Simulation summary

Zr₅Pb₃S (P6₃/mcm), dilute limit of Mn doping by r2SCAN (remark: it replaces S) => heat of solution ΔH_sol at the solubility limit 0.26 eV, volume difference relative to the pure host 0.9 Å³ per solute atom, impurity magnetic moment 2.3 μB
L12 Cu₃Au (Pm3̄m), dilute limit of Ca doping by r2SCAN (remark: it replaces Cu) => heat of solution ΔH_sol at the solubility limit 2.30 eV, volume difference relative to the pure host 14.1 Å³ per solute atom